Calculated properties

With DFT (r2SCAN), we obtain for BaNiZn2 in #63 an elastic stiffness C44 of 19.5 GPa, an elastic stiffness C55 of 40.6 GPa and an elastic stiffness C66 of 18.4 GPa.
Calculations on PrTl3 in #221 with DFT (r2SCAN) yield an elastic stiffness C11 of 75.6 GPa, an elastic stiffness C12 of 40.7 GPa and an elastic stiffness C44 of 23.8 GPa.